Calculated properties

Crystal; Space group; Case; Method; Remark; Heat of formation [eV atom⁻¹]
B1 La1 Pt2; P6_222; ISPIN = 1; GGA-PBE; -; -0.92
β-YPS; C2/m; -; LDA; doubtful: it includes the strain energy of another functional's geometry; -3.63
C2 Ta1 Zr1; P4/mmm; -; GGA-PBEsol; -; -0.82
Fe2 H4 Zr1; I4_1/a; -; r²SCAN; -; -0.21
H1 Mn2 O6 Y1; P2_1; -; r2SCAN+rVV10; -; -2.43
Mg1 P4 Rh6; P-6m2; -; GGA-PBE; -; -0.75
Co1 Ni1 O6 Ti2; R3; -; r2SCAN+U; -; -2.49
Ba2 Hg2 I2 O3; C2/m; -; LDA; -; -1.62
Cs2CuFeCl6; I4/mmm; -; r2SCAN+rVV10; -; -1.60
Ba1 Rh1 Sn3; I4mm; -; r²SCAN; -; -0.65
potassium germanium tribromide (KGeBr3); P2_13; -; r²SCAN; -; -1.16
Cr3Si-type Nb3Sb; -; -; SevenNet-0 (machine-learned potential); -; -0.23
B1 C2 V3; Cmcm; -; r²SCAN; -; -0.67
Au1 Na4 O6 Te1; C2/m; -; r²SCAN; -; -1.42
strontium chloride hydroxide (Sr(OH)Cl); P6_3mc; -; r2SCAN+rVV10; -; -2.40
sulfur(IV) chloride (SCl4); I-43m; -; r²SCAN; -; -0.26
As3 Ga5 P2; R3m; -; PET-OMat-S (machine-learned potential); -; -0.36
Hf3 O12 Sc4; R3; -; GGA-PBE; -; -3.49
MgCrMoO4; Imma; -; r2SCAN+U; -; -2.42
Na8PdBi7Sb2; Pmma; -; r2SCAN+rVV10; -; -0.36
Li1 Mn2 O8 P2; C2; -; r2SCAN+U; -; -2.35
germanous chloride (GeCl2); Pbcn; -; rev-vdW-DF2; -; -0.93
Ba1 Cu2 Si2; I4/mmm; -; r²SCAN; -; -0.26
Cd1 Cs2 Te4; I-42d; -; r2SCAN+rVV10; -; -0.76